We ran r2SCAN+U on Tl<sub>2</sub>Ba<sub>3</sub>SrCu<sub>2</sub>HgO<sub>10</sub> (No. 107) and found that its electric field gradient V<sub>zz</sub> at Sr is 1.17 ×10²¹ V/m², its Sr quadrupolar asymmetry parameter η<sub>Q</sub> is 0.00, its magnitude of the Sr quadrupole coupling constant is 8.65 MHz and its highest Sr NQR frequency is 1.44 MHz.
When the magnesium zinc cobalt oxide Mg<sub>6</sub>ZnCoO<sub>8</sub> (No. 123) is calculated with r2SCAN+U, the electric field gradient V<sub>zz</sub> at Zn is -0.158 ×10²¹ V/m², the Zn quadrupolar asymmetry parameter η<sub>Q</sub> is 0.42, the magnitude of the Zn quadrupole coupling constant is 0.466 MHz, the highest Zn NQR frequency is 0.135 MHz, the electric field gradient V<sub>zz</sub> at Co is 10.7 ×10²¹ V/m² and the Co quadrupolar asymmetry parameter η<sub>Q</sub> is 0.16.
We ran r2SCAN meta-GGA on intermetallic YPd<sub>4</sub>In<sub>3</sub> (No. 123) and found that its electric field gradient V<sub>zz</sub> at Y is -0.68 ×10²¹ V/m², its Y quadrupolar asymmetry parameter η<sub>Q</sub> is 0.00, its electric field gradient V<sub>zz</sub> at Pd is 1.88 ×10²¹ V/m², its Pd quadrupolar asymmetry parameter η<sub>Q</sub> is 0.64, its magnitude of the Pd quadrupole coupling constant is 30.1 MHz and its highest Pd NQR frequency is 8.44 MHz.
When chopinite magnesium phosphate (No. 14) is calculated with r2SCAN meta-GGA, the electric field gradient V<sub>zz</sub> at P is 1.71 ×10²¹ V/m² and the P quadrupolar asymmetry parameter η<sub>Q</sub> is 0.69.
When the calcium manganese iridium phosphide CaMnIrP<sub>2</sub> (No. 119) is calculated with r2SCAN meta-GGA, the electric field gradient V<sub>zz</sub> at Ca is -1.55 ×10²¹ V/m², the Ca quadrupolar asymmetry parameter η<sub>Q</sub> is 0.08, the magnitude of the Ca quadrupole coupling constant is 1.53 MHz, the highest Ca NQR frequency is 0.327 MHz and the electric field gradient V<sub>zz</sub> at Mn is 1.53 ×10²¹ V/m².
We ran r2SCAN meta-GGA on TaAsO<sub>4</sub> (No. 7) and found that its electric field gradient V<sub>zz</sub> at Ta is -17.9 ×10²¹ V/m², its Ta quadrupolar asymmetry parameter η<sub>Q</sub> is 0.43, its magnitude of the Ta quadrupole coupling constant is 1374 MHz, its highest Ta NQR frequency is 289 MHz, its electric field gradient V<sub>zz</sub> at As is -24.1 ×10²¹ V/m² and its As quadrupolar asymmetry parameter η<sub>Q</sub> is 0.07.
When the zirconium chromium silicide Zr<sub>2</sub>Cr<sub>3</sub>Si<sub>4</sub> (No. 14) is calculated with r2SCAN meta-GGA, the electric field gradient V<sub>zz</sub> at Zr is 1.48 ×10²¹ V/m², the Zr quadrupolar asymmetry parameter η<sub>Q</sub> is 0.61, the magnitude of the Zr quadrupole coupling constant is 6.28 MHz and the highest Zr NQR frequency is 1.77 MHz.
When C<sub>8</sub>H<sub>5</sub>NiS<sub>5</sub> (No. 4) is calculated with r2SCAN+rVV10, the electric field gradient V<sub>zz</sub> at Ni is -12.8 ×10²¹ V/m², the Ni quadrupolar asymmetry parameter η<sub>Q</sub> is 0.81, the magnitude of the Ni quadrupole coupling constant is 50.1 MHz and the highest Ni NQR frequency is 27.7 MHz.
We ran r2SCAN+U on the indium vanadium fluoride In<sub>3</sub>VF<sub>6</sub> (No. 58) and found that its electric field gradient V<sub>zz</sub> at V is -9.22 ×10²¹ V/m², its V quadrupolar asymmetry parameter η<sub>Q</sub> is 0.09, its magnitude of the V quadrupole coupling constant is 11.6 MHz and its highest V NQR frequency is 2.48 MHz.
We ran r2SCAN meta-GGA on intermetallic Y<sub>2</sub>Ag<sub>2</sub>Zn<sub>3</sub> (No. 12) and found that its electric field gradient V<sub>zz</sub> at Y is 2.07 ×10²¹ V/m², its Y quadrupolar asymmetry parameter η<sub>Q</sub> is 0.02, its electric field gradient V<sub>zz</sub> at Ag is 7.28 ×10²¹ V/m² and its Ag quadrupolar asymmetry parameter η<sub>Q</sub> is 0.66.
We ran r2SCAN meta-GGA on intermetallic Hf<sub>3</sub>Re<sub>2</sub>Zn (No. 123) and found that its electric field gradient V<sub>zz</sub> at Re is 8.91 ×10²¹ V/m², its Re quadrupolar asymmetry parameter η<sub>Q</sub> is 0.00, its magnitude of the Re quadrupole coupling constant is 418 MHz, its highest Re NQR frequency is 125 MHz, its electric field gradient V<sub>zz</sub> at Zn is -1.27 ×10²¹ V/m² and its Zn quadrupolar asymmetry parameter η<sub>Q</sub> is 0.00.
When the strontium cobalt gallium silicide Sr<sub>2</sub>Co<sub>4</sub>GaSi<sub>3</sub> (No. 99) is calculated with r2SCAN meta-GGA, the electric field gradient V<sub>zz</sub> at Ga is 5.26 ×10²¹ V/m², the Ga quadrupolar asymmetry parameter η<sub>Q</sub> is 0.00, the magnitude of the Ga quadrupole coupling constant is 21.8 MHz and the highest Ga NQR frequency is 10.9 MHz.
When MnInO3 (P63cm) is calculated with r2SCAN+U, the electric field gradient V<sub>zz</sub> at Mn is 4.94 ×10²¹ V/m², the Mn quadrupolar asymmetry parameter η<sub>Q</sub> is 0.04, the magnitude of the Mn quadrupole coupling constant is 39.4 MHz and the highest Mn NQR frequency is 11.8 MHz.
We ran r2SCAN meta-GGA on FePd6Zn2 (P42/mnm) and found that its electric field gradient V<sub>zz</sub> at Fe is 1.70 ×10²¹ V/m², its Fe quadrupolar asymmetry parameter η<sub>Q</sub> is 0.65, its electric field gradient V<sub>zz</sub> at Zn is -1.00 ×10²¹ V/m², its Zn quadrupolar asymmetry parameter η<sub>Q</sub> is 0.26, its magnitude of the Zn quadrupole coupling constant is 2.94 MHz and its highest Zn NQR frequency is 0.869 MHz.
When C<sub>2</sub>H<sub>8</sub>CdCl<sub>3</sub>N (No. 14) is calculated with r2SCAN+rVV10, the electric field gradient V<sub>zz</sub> at N is -1.35 ×10²¹ V/m², the N quadrupolar asymmetry parameter η<sub>Q</sub> is 1, the magnitude of the N quadrupole coupling constant is 0.667 MHz, the highest N NQR frequency is 0.667 MHz, the electric field gradient V<sub>zz</sub> at Cd is 3.47 ×10²¹ V/m² and the Cd quadrupolar asymmetry parameter η<sub>Q</sub> is 0.61.
We ran r2SCAN meta-GGA on the strontium lanthanum tantalum oxide Sr<sub>2</sub>LaTaO<sub>6</sub> (No. 14) and found that its electric field gradient V<sub>zz</sub> at Sr is -5.48 ×10²¹ V/m², its Sr quadrupolar asymmetry parameter η<sub>Q</sub> is 0.33, its magnitude of the Sr quadrupole coupling constant is 40.5 MHz, its highest Sr NQR frequency is 6.68 MHz, its electric field gradient V<sub>zz</sub> at La is 5.52 ×10²¹ V/m² and its La quadrupolar asymmetry parameter η<sub>Q</sub> is 0.66.
We ran r2SCAN+rVV10 on the cesium silver ruthenium bromide CsAg<sub>2</sub>RuBr<sub>8</sub> (No. 2) and found that its electric field gradient V<sub>zz</sub> at Ru is -6.00 ×10²¹ V/m², its Ru quadrupolar asymmetry parameter η<sub>Q</sub> is 0.56, its magnitude of the Ru quadrupole coupling constant is 66.8 MHz and its highest Ru NQR frequency is 19.0 MHz.
We ran r2SCAN+U on Ba3AcMn2O8 (Amm2) and found that its electric field gradient V<sub>zz</sub> at Ac is -10.9 ×10²¹ V/m² and its Ac quadrupolar asymmetry parameter η<sub>Q</sub> is 0.19.
When Ba3Cu2O5 (Immm) is calculated with r2SCAN meta-GGA, the electric field gradient V<sub>zz</sub> at Cu is -2.02 ×10²¹ V/m², the Cu quadrupolar asymmetry parameter η<sub>Q</sub> is 0.44, the magnitude of the Cu quadrupole coupling constant is 10.7 MHz and the highest Cu NQR frequency is 5.53 MHz.
When nickel molybdate (NiMoO<sub>4</sub>) (No. 14) is calculated with r2SCAN+U, the electric field gradient V<sub>zz</sub> at Ni is -1.56 ×10²¹ V/m², the Ni quadrupolar asymmetry parameter η<sub>Q</sub> is 0.41, the magnitude of the Ni quadrupole coupling constant is 6.09 MHz, the highest Ni NQR frequency is 3.13 MHz, the electric field gradient V<sub>zz</sub> at Mo is 6.41 ×10²¹ V/m² and the Mo quadrupolar asymmetry parameter η<sub>Q</sub> is 0.45.
We ran r2SCAN+rVV10 on the copper gold tin selenide CuAuSn<sub>2</sub>Se<sub>4</sub> (No. 42) and found that its electric field gradient V<sub>zz</sub> at Cu is -1.11 ×10²¹ V/m², its magnitude of the Cu quadrupole coupling constant is 5.92 MHz, its highest Cu NQR frequency is 3.14 MHz, its electric field gradient V<sub>zz</sub> at Sn is -4.54 ×10²¹ V/m² and its Sn quadrupolar asymmetry parameter η<sub>Q</sub> is 0.23.
We ran r2SCAN meta-GGA on Ni3Sn-type Ni<sub>3</sub>In and found that its electric field gradient V<sub>zz</sub> at Ni is -1.80 ×10²¹ V/m², its Ni quadrupolar asymmetry parameter η<sub>Q</sub> is 0.71, its magnitude of the Ni quadrupole coupling constant is 7.04 MHz, its highest Ni NQR frequency is 3.80 MHz, its electric field gradient V<sub>zz</sub> at In is 0.60 ×10²¹ V/m² and its In quadrupolar asymmetry parameter η<sub>Q</sub> is 0.53.
When the cesium platinum mercury hydride Cs<sub>2</sub>PtHgH<sub>6</sub> (No. 164) is calculated with r2SCAN meta-GGA, the electric field gradient V<sub>zz</sub> at Cs is 10.7 ×10²¹ V/m², the Cs quadrupolar asymmetry parameter η<sub>Q</sub> is 0.00, the magnitude of the Cs quadrupole coupling constant is 0.889 MHz, the highest Cs NQR frequency is 0.190 MHz, the electric field gradient V<sub>zz</sub> at H is 1.29 ×10²¹ V/m² and the H quadrupolar asymmetry parameter η<sub>Q</sub> is 0.06.
We ran r2SCAN meta-GGA on the barium cerium protactinium oxide Ba<sub>2</sub>CePaO<sub>6</sub> (No. 225) and found that its electric field gradient V<sub>zz</sub> at Ba is 0.00 ×10²¹ V/m², its electric field gradient V<sub>zz</sub> at Ce is 0.00 ×10²¹ V/m², its electric field gradient V<sub>zz</sub> at Pa is 0.00 ×10²¹ V/m², its electric field gradient V<sub>zz</sub> at O is -3.38 ×10²¹ V/m², its O quadrupolar asymmetry parameter η<sub>Q</sub> is 0.00 and its magnitude of the O quadrupole coupling constant is 2.09 MHz.
When zirconium triselenide (ZrSe<sub>3</sub>) (No. 11) is calculated with r2SCAN+rVV10, the electric field gradient V<sub>zz</sub> at Zr is 0.74 ×10²¹ V/m², the Zr quadrupolar asymmetry parameter η<sub>Q</sub> is 0.74, the magnitude of the Zr quadrupole coupling constant is 3.17 MHz and the highest Zr NQR frequency is 0.874 MHz.
When β-lithium iron phosphate is calculated with r2SCAN+U, the electric field gradient V<sub>zz</sub> at P is 0.72 ×10²¹ V/m² and the P quadrupolar asymmetry parameter η<sub>Q</sub> is 0.76.
We ran r2SCAN meta-GGA on the yttrium magnesium rhodium germanide Y<sub>2</sub>MgRh<sub>3</sub>Ge<sub>4</sub> (No. 115) and found that its electric field gradient V<sub>zz</sub> at Y is 3.55 ×10²¹ V/m², its Y quadrupolar asymmetry parameter η<sub>Q</sub> is 0.03, its electric field gradient V<sub>zz</sub> at Mg is 0.42 ×10²¹ V/m², its Mg quadrupolar asymmetry parameter η<sub>Q</sub> is 0.00, its magnitude of the Mg quadrupole coupling constant is 2.03 MHz and its highest Mg NQR frequency is 0.608 MHz.
When the calcium copper fluoride CaCuF<sub>5</sub> (No. 15) is calculated with r2SCAN meta-GGA, the electric field gradient V<sub>zz</sub> at Ca is 1.83 ×10²¹ V/m², the Ca quadrupolar asymmetry parameter η<sub>Q</sub> is 0.90, the magnitude of the Ca quadrupole coupling constant is 1.80 MHz, the highest Ca NQR frequency is 0.353 MHz, the electric field gradient V<sub>zz</sub> at Cu is 6.96 ×10²¹ V/m² and the Cu quadrupolar asymmetry parameter η<sub>Q</sub> is 0.89.
When intermetallic Sc<sub>3</sub>MnGa<sub>3</sub> (No. 12) is calculated with r2SCAN meta-GGA, the electric field gradient V<sub>zz</sub> at Mn is -2.64 ×10²¹ V/m², the Mn quadrupolar asymmetry parameter η<sub>Q</sub> is 0.94, the magnitude of the Mn quadrupole coupling constant is 21.1 MHz and the highest Mn NQR frequency is 5.64 MHz.
When the thallium calcium oxide Tl<sub>2</sub>CaO<sub>4</sub> (No. 63) is calculated with r2SCAN meta-GGA, the electric field gradient V<sub>zz</sub> at Tl is -26.3 ×10²¹ V/m², the Tl quadrupolar asymmetry parameter η<sub>Q</sub> is 0.05, the electric field gradient V<sub>zz</sub> at Ca is 3.12 ×10²¹ V/m², the Ca quadrupolar asymmetry parameter η<sub>Q</sub> is 0.82, the magnitude of the Ca quadrupole coupling constant is 3.08 MHz and the highest Ca NQR frequency is 0.612 MHz.
We ran r2SCAN+rVV10 on GaSCl (Pmn21) and found that its electric field gradient V<sub>zz</sub> at Ga is -3.71 ×10²¹ V/m², its Ga quadrupolar asymmetry parameter η<sub>Q</sub> is 0.22, its magnitude of the Ga quadrupole coupling constant is 15.4 MHz, its highest Ga NQR frequency is 7.74 MHz, its electric field gradient V<sub>zz</sub> at S is -9.21 ×10²¹ V/m² and its S quadrupolar asymmetry parameter η<sub>Q</sub> is 0.01.
When Sr2Rh3ZnSb4 (P-4m2) is calculated with r2SCAN meta-GGA, the electric field gradient V<sub>zz</sub> at Sr is -1.80 ×10²¹ V/m², the Sr quadrupolar asymmetry parameter η<sub>Q</sub> is 0.85, the magnitude of the Sr quadrupole coupling constant is 13.3 MHz, the highest Sr NQR frequency is 2.07 MHz, the electric field gradient V<sub>zz</sub> at Zn is -1.34 ×10²¹ V/m² and the Zn quadrupolar asymmetry parameter η<sub>Q</sub> is 0.00.